At the r2SCAN and r2SCAN+rVV10 level, HfSnO3 [R-3] shows an εs of 14.1.
According to HSE, TlBiTe2 (thallium bismuth telluride) [No. 166] has a formation energy per atom of -0.34 eV/atom.
According to vdW-DF3-opt2, AsS2 [No. 194] has an average volume per atom of 19.2 Å3/atom.
At the HSE level, CaAuAs [P-6m2] (remark: doubtful: it includes the strain energy of another functional's geometry) shows a formation energy per atom of -0.90 eV/atom.
According to r2SCAN + spin-orbit coupling, Ni15InAl4 [P4/mmm] has a spin magnetization of 0.23 T.
According to r2SCAN+U, BaYFe2O5 [Pmma] has a bandgap pressure coefficient αP of -19.7 meV/GPa, a calculated volume deformation potential of the band gap aV of 2.68 eV, a calculated hydrostatic deformation potential of the lowest direct gap (dE/d ln V) of 2.78 eV, a d ln M/d ln V of 0.17 and a bulk modulus of 136 GPa.
At the vdW-DF2 level, ordered CdS0.4Se0.6 [No. 160] ((0001) biaxial strain, ε∥ = +1%, ε⊥ = 0) (remark: doubtful: the gap is so narrow that the bands may be crossed or inverted) shows a calculated smallest direct gap of 0.090 eV.
According to PBEsol+DMFT, In substituting for Si in MnP-type PdSi [Pnma] (1 in 16) has a largest long-lived d-shell local moment in the paramagnetic state of 0.016 μB and a max. d-shell μ_inst of 0.777 μB.
According to HSE, MgInAsSe [No. 160] has a calculated Eg of 1.29 eV.
At the GGA-PBEsol level, the (001) surface of CaAlF6 [No. 225] (slab thickness = 4.0 Å) shows an electronic DOS in a window of about ±0.2 eV centered on the Fermi energy of 1.651 states/eV per atom.
According to r²SCAN, AgCrTeO6 [No. 9] (T/K = 600) has a κL ∥ a (within one 100 nm grain) of 3.1 W/(m K), a grain-interior phonon thermal conductivity parallel to b at 100 nm grain size of 2.9 W/(m K) and a lattice thermal conductivity along the c axis within a single 100 nm grain of 1.4 W/(m K).
At the r2SCAN+rVV10 level, Ca11AlSb9 [No. 45] shows a formation energy per atom of -1.17 eV/atom.
At the r²SCAN level, Ta2Cu [I4/mcm] shows a ratio of absorption cross-section to particle volume for a small sphere suspended in water at wavelengths of 400 to 700 nm of 14 μm²/μm³ and a ratio of absorption cross-section to particle volume for a small sphere suspended in water at wavelengths of 700 to 1350 nm of 4.3 μm²/μm³.
At the r2SCAN + spin-orbit coupling level, Cs2PbCl6 (cesium hexachloroplumbate(IV)) [No. 225] shows a ni(900 K) of 1.1e+16 per cm³.
At the r²SCAN level, Hg2MgZn3S6 [No. 8] shows a hole effective mass mh* harmonically averaged over directions of 0.437 m0, a largest normal-mode wavenumber at the simulation cell's Brillouin-zone center of 361.1 1/cm and a mixing enthalpy with respect to R3m HgZn2S3 and R3m HgMg2S3 of 4.484 meV atom⁻¹.
According to r²SCAN, PbHgTe2 [No. 12] has a formation energy per atom of -0.25 eV/atom.
At the r²SCAN level, Y3ScAl4 [No. 229] shows a calculated Eg of 0.00 eV.
At the r2SCAN+U+rVV10 level, MnCrI4 [No. 12] shows a hole effective mass along [010] of 0.39 m0, a hole effective mass at 3° from the a axis of 1.8 m0 and an effective hole mass along a direction tilted 3° from the normal to the a–b plane of 12 m0.
At the r2SCAN+rVV10 level, C5H9Cl4FeN2 [P21] shows a mn* at 2° to the bc-plane normal of 24 m0.
At the r²SCAN level, InGaS3 [No. 194] shows an average volume per atom of 21.2 Å3/atom.
According to HSE, a complex of a vacant carbon site and a substitutional aluminum impurity at the silicon site in 4H-silicon carbide (remark: shallow levels aren't counted) has a highest charge state in which the defect is stable of 1 e and a lowest stable net charge of -2 e.
At the r2SCAN+U level, Na3FeO4 (sodium ferrate(V)) [No. 13] shows an energy above the convex hull of 21 meV atom⁻¹ and a density ρ of 3.57 g/cm³.
According to r2SCAN+rVV10, Rb2AgPbCl6 [No. 14] has an avg. Bader charge (Rb) of 0.88 e, an avg. Bader charge (Ag) of 0.75 e, an avg. Bader charge (Pb) of 1.40 e and an avg. Bader charge (Cl) of -0.65 e.
According to r²SCAN, YCu4Si3 [No. 123] has a B0 of 127 GPa.